Simulation summary

MoO3 (Cmcm) | HSE06 | conventional cell volume (32 atoms) 455.7 Å³
InPS₄ (I4̄, No. 82) | HSE06 | conventional cell volume 305.0 Å³ | number of formula units Z 2 | volume per atom 25.42 Å³
Ru₄Co₃ (I4/mmm, No. 139) | PBEsol | conventional cell volume (Z = 2) 168.7 Å³
La₂Ni₃CuGa₄ (P4̄m2, No. 115) | r2SCAN | conventional cell volume 175.8 Å³ | number of atoms in the cell 10
AgCuI2 (P-4m2) | r²SCAN+rVV10 | conventional cell volume 121.6 Å³ | number of formula units Z 1
CuPt-ordered Ga₂PAs (R3m, No. 160) | PET-OMat-S (machine-learned potential) | conventional cell volume (hexagonal axes) 267.6 Å³ | number of formula units Z 3 | volume per atom 22.30 Å³
3R-TaS2 (R3m) | PBE+D3(BJ) | conventional cell volume (hexagonal axes, Z = 3) 168.3 Å³
La₂CoIr₃ (R3̄m, No. 166) | HSE06 | conventional cell volume (hexagonal axes, 18 atoms) 324.1 Å³